orthorhombic GaSr2Si (Amm2)
functional: r²SCAN
⟨q_Bader⟩(Sr): 1.31 e
⟨q_Bader⟩(Ga): -1.09 e
⟨q_Bader⟩(Si): -1.53 e

brannerite-type magnesium metavanadate (C2/m)
functional: r²SCAN
compression modulus: 59 GPa

ScNiPdZn (F-43m)
functional: r²SCAN
remark: metallic, and in good metals electrons carry most of the heat
Pugh's ductility index (B/G): 6.78
P-wave velocity V_P: 4.56 km s⁻¹
shear wave velocity: 1.60 km s⁻¹
average elastic wave velocity v_m: 1.82 km s⁻¹
Debye temperature: 222 K
κ_min: 0.72 W m⁻¹ K⁻¹

trigonal rubidium aluminum tungstate (P-3m1)
functional: r²SCAN+SOC
spin splitting of the valence band: 0.00 meV
valence-band spin-splitting strength α_v: 0.00 eV Å
energy separation of the spin-split conduction bands: 0.00 meV
conduction-band spin-splitting constant α: 0.00 eV Å

orthorhombic ordered YIn0.5Ga0.5N2 (Amm2)
functional: LDA
lowest zone-center optical phonon frequency (negative if imaginary): 67.96 cm-1

monoclinic BiCuO2 (P21/m)
functional: PBEsol+U+D3
electron effective mass m*: 0.42 m0

Pb (111)/LaOBr (001)
functional: r²SCAN+rVV10 with HSE06 band edges
Φ_Bn: 1.27 eV

orthorhombic Ba5As2OS (Cmc21)
functional: r²SCAN+rVV10
shear modulus of elasticity: 16.0 GPa
Young's modulus E: 41.4 GPa
Poisson's ratio ν: 0.29
ρ: 5.03 g cm⁻³
bulk modulus: 31.7 GPa
universal anisotropic index: 1.8

La2MnGa6 (Fm-3m)
functional: r²SCAN
L* value: 79
CIELAB a* (+ red, − green): 2
colour coordinate b*: -4
CIELAB chroma C*: 5

tetragonal Bi2Ca4S (I4/mmm)
functional: r²SCAN+rVV10
Bi 6s orbital occupancy per atom: 1.8
centre of gravity of the occupied Bi 6s states with respect to the top of the valence band: -10.04 eV
Bi 6p orbital occupancy per atom: 4.9
centre of gravity of the occupied Bi 6p states with respect to the top of the valence band: -1.47 eV
S 3p orbital occupancy per atom: 5.4
centre of gravity of the occupied S 3p states with respect to the top of the valence band: -4.39 eV

Ne (Im-3m)
functional: HSEsol
electron effective mass m*: 0.77 m0
observed: Ne (solid, Fm-3m): electron mass = 0.5 m_e (from Wannier series of CH3I impurity, impurity exciton spectra)

monoclinic Ti6CoN3 (P21/m)
functional: r²SCAN
distance between the nearest titanium and nitrogen atoms: 2.04 Å
distance between the nearest cobalt and titanium atoms: 2.29 Å